DFT results

r2SCAN gives Pt4PdNi5 [P4/mmm] an E above hull of 13 meV per atom, a cohesive energy of 5.11 eV per atom, a total density of states (TDOS) at EF of 1.04 per eV per atom, a γ_bare of 24.6 mJ/(mol K²), a mass per unit volume of 14.99 g/cm³ and a formation enthalpy with spin-orbit coupling of -0.093 eV per atom.